Cs2IrOCl5 in Cmcm, gap: HSE06, wavelength: 589, thickness: 500 by an independent-particle absorption spectrum (r2SCAN, shifted to HSE06's gap) => theoretical energy of the absorption threshold above the fundamental gap 0.10 eV, index of refraction at 589 nm 1.91, refractive-index anisotropy at 589 nm 0.093
luzonite-type In<sub>0.25</sub>Ga<sub>0.75</sub>As by an independent-particle absorption spectrum (r2SCAN+rVV10, shifted to G0W0's gap) => theoretical energy of the absorption threshold above the fundamental gap 0.05 eV, refractive-index anisotropy at 589 nm 0.000, index of refraction at 589 nm 3.77